| Crystal | Symmetry | Case | Method | Result |
|---|---|---|---|---|
| orthorhombic Zn₁₅PdTe₁₅ | Pmm2, #25 | - | r2SCAN meta-GGA | modulus of rigidity (G) 24 GPa; Young's modulus 62 GPa |
| lizardite-1T (Mg₃Si₂O₅(OH)₄) | - | at 300 K | r²SCAN+rVV10 | frequency ω at which the normalized cumulative κL of 100 nm grains reaches 50% 122 cm⁻¹; frequency ω at which the normalized cumulative κL of 100 nm grains reaches 90% 269 cm⁻¹ |
| Ti₃B₄(001) grown on V₃Sb(100) | - | - | r²SCAN+rVV10 | work of separation 3.70 J m-2; shortest nearest-neighbour distance across the interface 2.34 angstrom; V_CPD 0.48 eV |
| rhombohedral NaB₆C₆N₁₂H₃₀I | R3̄, #148 | - | r²SCAN+rVV10 shifted to the HSE06 gap | zero-frequency electronic refractive index 1.63; ion-clamped dielectric constant 2.64; refractive index at 589 nm 1.65; Δn (long-wavelength limit) 0.148; birefringence at 589 nm 0.158; Vd 42 |